Calculated properties

La2IrPtZn4 [Amm2]
functional: r2SCAN meta-GGA
intraband plasma frequency: 3.87 eV
rms band velocity at the Fermi level: 5.06 ×10⁵ m/s
product of resistivity and mean free path: 17.6 ×10⁻¹⁶ Ω m²
minimum plasma frequency: 3.08 eV
largest intraband plasma frequency: 4.76 eV
ρλ product along the best axis: 11.8 ×10⁻¹⁶ Ω m²

Fe4O3F5 [Pc]
functional: r2SCAN+U
critical temperature for antiferromagnetic order: 337 K
magnetic transition temperature from mean-field theory (MFT): 684 K
Curie-Weiss temperature θCW: -697 K
spin-wave bandwidth: 87 meV
maximum magnon velocity v_max: 22 km/s
slowest magnon speed: 9.2 km/s

MgFe2RuC [P4/mmm]
functional: r2SCAN + spin-orbit coupling
μ_orb of Fe (spins ∥ c): 0.066 Bohr magnetons

SbSeS5 [P1]
functional: HSE06 hybrid DFT
electronic dielectric constant: 5.31
real part of the refractive index: 2.30
refractive index anisotropy (Δn): 0.240
below-bandgap Fresnel reflectance: 0.156
αel: 27.9 Å³ per formula unit

YPt2Si [Pnma], (100) slab, outermost layer Y, subsurface Si
functional: r2SCAN meta-GGA
γ_surf: 1.60 J/m2

In3VO6 [Ia-3]
functional: r2SCAN+U
computed direct band gap: 1.23 eV

SrZn2O3 [Immm], F replacing O (F_O), Wyckoff position 2c at (0.5, 0.5, 0), growth conditions giving the defect its lowest formation energy
functional: r2SCAN with HSE06 band edges
E_form at the VBM (q = +1): -1.28 eV
E_form at the VBM (q = 0): 1.69 eV

SrSb2 [P21/m]
functional: r2SCAN+rVV10
modulus of rigidity (G): 21.1 GPa
tensile modulus: 53.1 GPa
Poisson's coefficient ν: 0.26
crystallographic density Dx: 5.76 g/cm³
K: 34.4 GPa
universal elastic anisotropy (AU): 1.4

Cs2KRhF6 [Fm-3m]
functional: BLYP
average high-frequency dielectric constant: 2.479
direction-averaged n(0): 1.575
Δn (ne − no): 0.000

ErIr2Si2 [I4/mmm]
functional: r2SCAN meta-GGA
bulk modulus B0: 195 GPa

Tl2CdBr4 [Pbam]
functional: r2SCAN+rVV10
shortest Cd–Br distance: 2.71 Å
shortest Tl–Br distance: 3.24 Å

Bi2O2Te [I4/mmm], (103) surface, ending in O over Bi, from the bulk band edges
functional: r2SCAN meta-GGA
surface IP: 4.34 eV

Y6CSe3S2 [C2/m]
functional: r2SCAN meta-GGA
enthalpy of formation: -1.95 eV atom⁻¹

La2CoScO6 [Fm-3m]
functional: r2SCAN+U
La 5d orbital occupancy per atom: 1.1
centroid of the occupied La 5d PDOS (E_VBM = 0): -2.88 eV
La 4f orbital occupancy per atom: 0.2
centroid of the occupied La 4f PDOS (E_VBM = 0): -1.88 eV
Co 3d orbital occupancy per atom: 7.1
centroid of the occupied Co 3d PDOS (E_VBM = 0): -1.93 eV

K4PuO5 [P-1]
functional: r2SCAN meta-GGA
density-of-states mass of conduction electrons: 9.1 mₑ
effective density of states in the conduction band at 300 K: 6.9e+20 per cm³
separation between the lowest conduction band and the next one of the same spin: 0.03 eV
ΔE from CBM to opposite-spin CBM: 0.73 eV
mh: 33 mₑ
valence-band density-of-states effective mass: 11 mₑ

Na3YPu2Se6 [C2/m]
functional: r2SCAN+rVV10 shifted to the HSE06 gap
computed blueshift of the absorption onset from the bandgap: 0.69 eV
direct optical absorption onset E_onset at 10 μm⁻¹: 3.46 eV
direct-transition absorption coefficient α(589 nm): 0.00 per μm
ideal solar cell efficiency η (thickness L = 0.5 μm, direct absorption): 9.3 %

Pb2Sb2Te3 [R-3m], (01-15) slab
functional: r2SCAN+rVV10
WF: 4.45 eV

hexagonal gallium monophosphide
functional: r2SCAN + spin-orbit coupling
undoped conductivity σ divided by scattering time τ at 900 K: 0.00040 ×10¹⁸ per Ω m s

hexagonal ytterbium manganite [P63cm]
functional: r2SCAN+U
O 2p orbital occupancy per atom: 5.0
centroid of the occupied O 2p PDOS (E_VBM = 0): -2.91 eV

Zr3RhPd2Zn3 [P-62m]
functional: r2SCAN meta-GGA
electric field gradient Vzz at Zr: -2.34 ×10²¹ V/m²
ηQ(Zr): 0.68
magnitude of e²qQ/h at the Zr site: 9.95 MHz
highest pure quadrupole resonance frequency of zirconium: 2.77 MHz
electric field gradient Vzz at Rh: 7.28 ×10²¹ V/m²
ηQ(Rh): 0.00

yttrium oxyorthogermanate [C2/c]
functional: r2SCAN meta-GGA
ΔE_hull: 0.0 meV/atom
atomisation energy per atom: 6.47 eV atom⁻¹
crystallographic density Dx: 4.86 g/cm³
experiment: Y2GeO5 (phase not stated): density 4.83 g/cm³

Ba2RhPt3As4 [P-4m2]
functional: r2SCAN meta-GGA
density of electronic states at εF: 0.56 per eV per atom

ordered Mg0.2Hg0.8Te [P3m1]
functional: r2SCAN+rVV10
K/G: 3.31
compressional wave velocity: 2.88 km/s
sound velocity vT (shear mode): 1.34 km/s
average speed of sound: 1.51 km/s
Debye temperature (ΘD): 138 K
minimal lattice thermal conductivity (k_min): 0.29 W/(m·K)

Rb3Ce2ScSe6 [C2/m]
functional: r2SCAN+rVV10
ΔE_hull: 19 meV/atom
atomisation energy per atom: 4.58 eV atom⁻¹
crystallographic density Dx: 4.71 g/cm³

Ba3Co2O8 [R-3m]
functional: r2SCAN+U shifted to the HSE06 gap
refractive index perpendicular to the c axis at 589 nm: 2.32
refractive index along the c axis at 589 nm: 2.33

FePt3 [P-6m2]
functional: r2SCAN meta-GGA
modulus of rigidity (G): 67 GPa
tensile modulus: 183 GPa

Ta3V2C5 [C2/m], B substituting for C (next to 3 Ta and 3 V), 1 in 15
functional: r2SCAN+SOC
density of states N(E) averaged over approximately EF ± 0.4 eV: 0.361 states/eV per atom

RhAu [I41/amd], on the lattice of RhPt
functional: DFT (PBEsol)
net spin moment: 0.26 Bohr magnetons per atom

Fr2MoCuI6 [Fm-3m]
functional: r2SCAN meta-GGA
remark: not the ground state
electron effective mass: 0.29 mₑ

ordered AgCd0.5Zn1.5GaS4 [P1], S vacancy (V_S), 1a site, fractional coordinates 0.39, 0.01, 0.01, growth limit where the defect forms most readily
functional: r2SCAN with HSE06 band edges
remark: further charges may be stable
E_form (EF at midgap): 2.20 eV

PdPt6Ge [Fmmm]
functional: r2SCAN meta-GGA
bare Drude plasma energy: 4.46 eV
lowest principal unscreened plasma frequency: 3.74 eV
−ε1/ε2 at 633 nm: 0.64
solar absorptance of an opaque sample: 28 %
luminous transmittance T_lum for a 10 nm thin film: 19 %
width of the photon-energy range with hyperbolic dispersion: 0.00 eV

La2TeF4 [R-3m], (0001) slab, outermost layer F, subsurface F and La, from the bulk band edges
functional: r2SCAN meta-GGA
conduction band minimum below the vacuum level: 1.64 eV